Calculated properties

Ba$_2$Cu$_4$Zn$_3$Ga (space group P-4m2, #115) by SevenNet-0 (machine-learned potential) → unit-cell volume 208.9 Å³, number of formula units Z 1
MnFePt$_2$Ni$_4$ (space group Pmmm, #47) by PET-OMat-S (machine-learned potential) → unit-cell volume (Z = 1) 100.2 Å³
CrIn$_{12}$ (space group Im-3, #204) by PBEsol (remark: not the ground state) → cell volume (Z = 2) 625.3 Å³
Pd$_6$Bi$_2$As (space group P-62m, #189) by r2SCAN → volume of the unit cell (Z = 1) 162.8 Å³
SrAgTeBr (space group P4/nmm, #129) by PET-OMAD-S (machine-learned potential) → volume of the unit cell (8 atoms) 215.5 Å³
BaAl2B2O7 (space group R32) by PBEsol → volume of the conventional unit cell (hexagonal axes) 533.6 Å³, number of atoms in the cell 36
Ca$_2$Co$_2$GaC (space group Immm, #71) by r2SCAN → unit cell volume 211.2 Å³, number of atoms in the cell 12
Ga$_4$P$_3$As (space group Cm, #8) by PET-OMat-S (machine-learned potential) → volume of the conventional unit cell 344.9 Å³, number of formula units Z 2
L21 MnFe$_2$Ga by r2SCAN (remark: not the ground state) → cell volume (Z = 4) 198.5 Å³, volume per atom 12.41 Å³
ScPd$_8$Bi$_2$ (space group Immm, #71) by r2SCAN → unit cell volume (Z = 2) 388.3 Å³, volume per atom 17.65 Å³
Ga2Al5 (space group R-3m) by r2SCAN → unit cell volume (hexagonal axes) 342.9 Å³, number of formula units Z 3
Au$_4$C$_3$ (space group R-3m, #166) by PET-OMat-S (machine-learned potential) (remark: doubtful: it relaxed to a cell whose proportions differ from the given one's by over 8%) → cell volume V (hexagonal axes, 21 atoms) 326.8 Å³, volume per atom 15.56 Å³